Computed values

compound & symmetry & method & unit cell volume [Å³] & number of atoms in the cell & volume per atom [Å³] \\
\hline
Ti3Al3C5 & P63/mmc & r²SCAN & 234.0 & 22 & 10.64 \\